Computed values

Crystal  Symmetry  Method  Conventional cell volume [Å³]  Number of atoms in the cell
TiMoN  P3m1  PET-OMat-S (machine-learned potential)  36.90  3
BeAg2TiTe4  Ama2  r2SCAN meta-GGA  927.0  32